## In (space group I4/mmm)
PBEsol results
density of electronic states g(E) within roughly 0.2 eV on either side of the Fermi level: 0.451 states/eV per atom
Fermi velocity averaged over the Fermi surface: 15.25 10⁵ m/s
modulus of rigidity (Hill average): 4.54 GPa
E_VRH: 13.18 GPa
elastic modulus C11: 49.43 GPa
elastic modulus C12: 40.10 GPa
measured: shear modulus = 3.8 GPa (tetragonal), Young's modulus = 10.7 GPa (tetragonal), C11 = 45.2 GPa (tetragonal, single crystal), C12 = 39.5 GPa (single crystal, 293 K)

## Ru-Mo compound RuMo (space group R3̄m, #166), using the RuNi cell parameters
PBE results
density of electronic states g(E) within roughly 0.2 eV on either side of the Fermi level: 0.854 states/eV per atom
Fermi velocity averaged over the Fermi surface: 6.920 10⁵ m/s
direction-averaged Drude plasma frequency: 10.74 eV
ħω_p,ab: 11.39 eV
c-axis unscreened plasma energy: 9.315 eV
bulk resistivity × MFP, directional mean: 3.724 10⁻¹⁶ Ω m²

## B1 titanium carbide, [110], [001] shear strain component = +3.38%
r²SCAN results
density of electronic states g(E) within roughly 0.2 eV on either side of the Fermi level: 0.135 states/eV per atom
direction-averaged Drude plasma frequency: 3.850 eV
bulk resistivity × MFP, directional mean: 22.64 10⁻¹⁶ Ω m²
strain energy: 6.472 meV per atom
shear stress: 6.185 GPa

## Heusler TiRu2Al (space group Fm-3m), on the lattice of WRu2Al
LDA results
density of electronic states g(E) within roughly 0.2 eV on either side of the Fermi level: 0.884 states/eV per atom
Fermi velocity averaged over the Fermi surface: 3.382 10⁵ m/s

## MoWC (molybdenum tungsten carbide) (space group Pmn2₁, #31)
PW91 results
density of electronic states g(E) within roughly 0.2 eV on either side of the Fermi level: 0.538 states/eV per atom

## AlMoC₂ (aluminum molybdenum carbide) (space group P6̄m2, #187), using the AlNbC₂ cell parameters
r²SCAN results
density of electronic states g(E) within roughly 0.2 eV on either side of the Fermi level: 0.263 states/eV per atom
Fermi velocity averaged over the Fermi surface: 7.116 10⁵ m/s

## ordered Ta₀.₅Nb₀.₅N (space group P6̄m2, #187), biaxial ε_∥ = +3%, (0001) plane
LDA (VWN) results
density of electronic states g(E) within roughly 0.2 eV on either side of the Fermi level: 0.235 states/eV per atom
Fermi velocity averaged over the Fermi surface: 4.906 10⁵ m/s

## Ti-Ta-W compound TiTaW₂ (space group Cmm2, #35)
PBEsol+SOC results
density of electronic states g(E) within roughly 0.2 eV on either side of the Fermi level: 1.099 states/eV per atom
Fermi velocity averaged over the Fermi surface: 3.571 10⁵ m/s

## bcc barium
LDA results
density of electronic states g(E) within roughly 0.2 eV on either side of the Fermi level: 1.229 states/eV per atom
Fermi velocity averaged over the Fermi surface: 3.944 10⁵ m/s
direction-averaged Drude plasma frequency: 3.562 eV
bulk resistivity × MFP, directional mean: 20.09 10⁻¹⁶ Ω m²

## NiAs-type CuSn (space group P6₃/mmc, #194)
PBEsol results
density of electronic states g(E) within roughly 0.2 eV on either side of the Fermi level: 0.469 states/eV per atom
elastic modulus C11: 74.90 GPa
elastic modulus C12: 80.82 GPa
elastic modulus C13: 77.90 GPa
elastic modulus C33: 139.0 GPa
elastic modulus C44: -0.89 GPa

## HfMoWC₂ (hafnium molybdenum tungsten carbide) (space group R3m, #160)
r²SCAN+SOC results
density of electronic states g(E) within roughly 0.2 eV on either side of the Fermi level: 0.637 states/eV per atom

## nickeline (NiAs) (space group P63/mmc), -1% biaxial strain in the (11-20) plane
PBEsol results
density of electronic states g(E) within roughly 0.2 eV on either side of the Fermi level: 0.562 states/eV per atom
Fermi velocity averaged over the Fermi surface: 5.723 10⁵ m/s
direction-averaged Drude plasma frequency: 6.592 eV
bulk resistivity × MFP, directional mean: 7.906 10⁻¹⁶ Ω m²
strain energy: 1.895 meV per atom
avg. in-plane stress (+ = tension): -2.178 GPa

## ordered ReS₀.₅Se₁.₅, two-dimensional crystal, using the W₂SSe₃ cell parameters
PBE results
density of electronic states g(E) within roughly 0.2 eV on either side of the Fermi level: 0.343 states/eV per atom

## D022 Ga₃Nb, using the NbAl₃ cell parameters
PBEsol results
density of electronic states g(E) within roughly 0.2 eV on either side of the Fermi level: 0.161 states/eV per atom
Fermi velocity averaged over the Fermi surface: 3.393 10⁵ m/s

## V₃Sb (vanadium antimonide) (space group Pm3̄n, #223), using the Nb₃Sb cell parameters
PBEsol results
remark: doubtful
density of electronic states g(E) within roughly 0.2 eV on either side of the Fermi level: 0.828 states/eV per atom

## α-tantalum hemicarbide (space group P3̄m1, #164)
AM05 results
density of electronic states g(E) within roughly 0.2 eV on either side of the Fermi level: 0.232 states/eV per atom
Fermi velocity averaged over the Fermi surface: 4.409 10⁵ m/s